Computed values

Formula; Space group; System; Method; E_exf (HSE06+TS) [meV/Å^2]
Fe2VSe3; P21/m; scheme: MBD-FI, parts: layers; HSE06+TS (on r²SCAN+rVV10's structures); 34.61